Computed values

formula; space group; case; measured; theory; result
Ag3F4; I4/mmm, #139; -; -; r2SCAN meta-GGA; "energy above hull 61 meV/atom; cohesive energy 2.91 eV/atom; states at Fermi level 0.57 per eV per atom; unenhanced Sommerfeld coefficient 9.38 mJ/(mol K²); density 6.39 g/cm³"
LaNiON; Pmmm; -; -; PBEsol+DMFT; electronic heat capacity coefficient γ 6.292 mJ/(mol K²)
CoCr2Ni6; Fmmm, #69; -; -; r2SCAN meta-GGA; "energy above hull 74 meV/atom; cohesive energy 4.33 eV/atom; states at Fermi level 1.02 per eV per atom; unenhanced Sommerfeld coefficient 21.60 mJ/(mol K²); density 8.64 g/cm³"
Ba2MoO8W; I-4, #82; -; -; r2SCAN meta-GGA; "vibrational entropy (50 K) 37 J/(mol K); vibrational entropy (100 K) 107 J/(mol K); vibrational entropy (200 K) 222 J/(mol K); vibrational entropy (298 K) 308 J/(mol K); vibrational entropy (600 K) 486 J/(mol K); vibrational entropy (1000 K) 631 J/(mol K)"
Au2F8Zn; P2_1/c, #14; -; -; r2SCAN meta-GGA; "isochoric heat capacity (50 K) 65 J/(mol K); isochoric heat capacity (100 K) 128 J/(mol K); isochoric heat capacity (200 K) 197 J/(mol K); isochoric heat capacity (298 K) 229 J/(mol K); isochoric heat capacity (600 K) 261 J/(mol K); isochoric heat capacity (1000 K) 270 J/(mol K)"
Al2CuIr2MnZr2; P-4m2, #115; -; -; r2SCAN meta-GGA; "energy above hull 76 meV/atom; cohesive energy 5.71 eV/atom; states at Fermi level 0.48 per eV per atom; unenhanced Sommerfeld coefficient 9.12 mJ/(mol K²); density 9.74 g/cm³; formation energy with spin-orbit coupling -0.709 eV/atom"
caesium bromide (CsBr); R3m, #160; -; "CsBr (Pm-3m): linear thermal expansion coefficient = 47 10⁻⁶/K (300 K), linear thermal expansion coefficient = 47.2 10⁻⁶/K (single crystal), linear thermal expansion coefficient = 47.1 10⁻⁶/K (283 K), Grüneisen parameter = 1.93 (expansion); CsBr (cubic, Pm-3m): heat capacity = 51.76 J/(mol K)"; r2SCAN meta-GGA; "lowest optical phonon at the zone centre (negative if imaginary) 44.73 cm⁻¹; mean linear thermal expansion coefficient at 300 K 34.63 10⁻⁶/K; thermal expansion coefficient across the c axis at 300 K 33.52 10⁻⁶/K; thermal expansion coefficient along the c axis at 300 K 36.85 10⁻⁶/K; mean Grüneisen parameter at 300 K 1.454; heat capacity at constant pressure at 300 K 51.76 J/(mol K)"
Cu6ZnO8; Fm-3m; -1% uniaxial strain along [111]; -; PBEsol+DMFT; electronic heat capacity coefficient γ 48.80 mJ/(mol K²)
La3N6Ni2; I4/mmm, #139; at p = 3 GPa; -; PBEsol+DMFT; electronic heat capacity coefficient γ 9.66 mJ/(mol K²)
Al2B2CaO7; R-3c, #167; -; -; r2SCAN meta-GGA; "volume at 300 K 13.12 Å³/atom; density at 300 K 2.40 g/cm³; static bulk modulus 109 GPa; bulk modulus at 0 K 106 GPa; bulk modulus at 300 K 107 GPa; heat capacity at constant pressure at 300 K 184 J/(mol K)"
AgSe2Y; P-42_1m, #113; -; -; r2SCAN meta-GGA; "vibrational entropy (50 K) 28.0 J/(mol K); vibrational entropy (100 K) 70.8 J/(mol K); vibrational entropy (200 K) 130.8 J/(mol K); vibrational entropy (298 K) 168.4 J/(mol K); vibrational entropy (600 K) 237.2 J/(mol K); vibrational entropy (1000 K) 288.0 J/(mol K)"
triclinic nickel(II) metavanadate (NiV2O6); -; -; -; harmonic phonons (r2SCAN+U, with PBEsol+U's Born charges); "ratio of the lowest phonon gap's upper edge to its lower (1 if there is no gap) by r2SCAN+U 1.01; zero-point energy by r2SCAN+U 76.7 meV per atom; vibrational entropy at 298 K by r2SCAN+U 151.2 J/(mol K); harmonic heat capacity at 298 K by r2SCAN+U 161.1 J/(mol K)"
HgIn4As4Se; R3m; -; -; r2SCAN+rVV10; "vibrational entropy (50 K) 83 J/(mol K); vibrational entropy (100 K) 179 J/(mol K); vibrational entropy (200 K) 320 J/(mol K); vibrational entropy (298 K) 413 J/(mol K); vibrational entropy (600 K) 583 J/(mol K); vibrational entropy (1000 K) 710 J/(mol K)"
Np2PaRb3S6; C2/m, #12; -; -; r2SCAN+rVV10; "energy above hull 18 meV/atom; cohesive energy 4.99 eV/atom; states at Fermi level 0.45 per eV per atom; unenhanced Sommerfeld coefficient 12.7 mJ/(mol K²); density 5.69 g/cm³; formation energy with spin-orbit coupling -1.796 eV/atom"
GaLaNi; P2_1/c, #14; -; -; r2SCAN meta-GGA; "energy above hull 0.0 meV/atom; cohesive energy 4.42 eV/atom; states at Fermi level 0.46 per eV per atom; unenhanced Sommerfeld coefficient 3.24 mJ/(mol K²); density 7.13 g/cm³"
VNi5As; P4/mmm; -; -; PBEsol+DMFT; electronic heat capacity coefficient γ 37.618 mJ/(mol K²)
Ti6PdSn; Pm-3; -; -; r2SCAN meta-GGA; "energy above hull 21 meV/atom; cohesive energy 4.75 eV/atom; states at Fermi level 1.00 per eV per atom; unenhanced Sommerfeld coefficient 18.88 mJ/(mol K²); density 6.29 g/cm³; formation energy with spin-orbit coupling -0.322 eV/atom"
BaTe6Y4; Cmcm, #63; -; -; r2SCAN+rVV10; "energy above hull 27 meV/atom; cohesive energy 4.88 eV/atom; states at Fermi level 0.36 per eV per atom; unenhanced Sommerfeld coefficient 9.3 mJ/(mol K²); density 5.82 g/cm³; formation energy with spin-orbit coupling -1.722 eV/atom"
Ba2ScGaSe5; Cmc21; -; -; r2SCAN+rVV10; "isochoric heat capacity (50 K) 90.9 J/(mol K); isochoric heat capacity (100 K) 163.8 J/(mol K); isochoric heat capacity (200 K) 205.2 J/(mol K); isochoric heat capacity (298 K) 215.1 J/(mol K); isochoric heat capacity (600 K) 222.3 J/(mol K); isochoric heat capacity (1000 K) 223.2 J/(mol K)"
RhSn2; I4/mcm, #140; under biaxial strain of +2% in the (001) plane, other dimensions fixed; -; PBEsol+DMFT; electronic heat capacity coefficient γ 2.904 mJ/(mol K²)
barium tetragermanate (BaGe4O9); P321, #150; -; -; r2SCAN meta-GGA; "isochoric heat capacity (50 K) 43 J/(mol K); isochoric heat capacity (100 K) 106 J/(mol K); isochoric heat capacity (200 K) 196 J/(mol K); isochoric heat capacity (298 K) 249 J/(mol K); isochoric heat capacity (600 K) 315 J/(mol K); isochoric heat capacity (1000 K) 336 J/(mol K)"
GaMgRhTi; F-43m, #216; -; -; PET-OMAD-S (machine-learned potential); "lowest optical phonon at the zone centre (negative if imaginary) 158.6 cm⁻¹; mean linear thermal expansion coefficient at 300 K 12.26 10⁻⁶/K; mean Grüneisen parameter at 300 K 1.909; heat capacity at constant pressure at 300 K 93.36 J/(mol K); entropy at 298.15 K 120.16 J/(mol K)"
CdCo2F8Zn; Cmmm, #65; -; -; r2SCAN+U; "vibrational entropy (50 K) 26 J/(mol K); vibrational entropy (100 K) 89 J/(mol K); vibrational entropy (200 K) 215 J/(mol K); vibrational entropy (298 K) 312 J/(mol K); vibrational entropy (600 K) 505 J/(mol K); vibrational entropy (1000 K) 654 J/(mol K)"
InNi2Ti; P4/mmm, #123; -; -; r2SCAN meta-GGA; "energy above hull 40 meV/atom; cohesive energy 4.45 eV/atom; states at Fermi level 0.50 per eV per atom; unenhanced Sommerfeld coefficient 4.68 mJ/(mol K²); density 8.12 g/cm³"
CuO15V6; P-1, #2; -; -; r2SCAN meta-GGA; "energy above hull 6 meV/atom; cohesive energy 5.76 eV/atom; states at Fermi level 0.09 per eV per atom; unenhanced Sommerfeld coefficient 4.8 mJ/(mol K²); density 3.88 g/cm³"
AlBaSi; P6_3/mmc, #194; -; -; r2SCAN meta-GGA; "energy above hull 0.0 meV/atom; cohesive energy 3.90 eV/atom; states at Fermi level 0.46 per eV per atom; unenhanced Sommerfeld coefficient 3.27 mJ/(mol K²); density 3.82 g/cm³"
Cl6CsCu2Na2; P-1, #2; -; -; r2SCAN+rVV10; "energy above hull 93 meV/atom; cohesive energy 3.22 eV/atom; states at Fermi level 0.56 per eV per atom; unenhanced Sommerfeld coefficient 14.4 mJ/(mol K²); density 2.95 g/cm³"
CrCsO7P2; P2_1/c, #14; -; -; r2SCAN+U; "vibrational entropy (50 K) 20 J/(mol K); vibrational entropy (100 K) 57 J/(mol K); vibrational entropy (200 K) 132 J/(mol K); vibrational entropy (298 K) 196 J/(mol K); vibrational entropy (600 K) 343 J/(mol K); vibrational entropy (1000 K) 471 J/(mol K)"
AlCuHf4N2; P-6m2, #187; -; -; r2SCAN meta-GGA; "energy above hull 124 meV/atom; cohesive energy 6.36 eV/atom; states at Fermi level 0.39 per eV per atom; unenhanced Sommerfeld coefficient 7.36 mJ/(mol K²); density 11.32 g/cm³; formation energy with spin-orbit coupling -1.048 eV/atom"
AuInNi2; Pm-3m, #221; -; -; PBEsol+DMFT; electronic heat capacity coefficient γ 8.116 mJ/(mol K²)
NiPtTa; C2/m, #12; +2% (001) biaxial strain; -; PBEsol+DMFT; electronic heat capacity coefficient γ 3.840 mJ/(mol K²)
Mg2RuSc2; I4/mmm, #139; -; -; PET-MAD, by thermodynamic integration; "melting point by a universal potential 1267 K; heat of fusion by a universal potential 90.0 kJ/mol; change of volume on melting by a universal potential 2.3 %"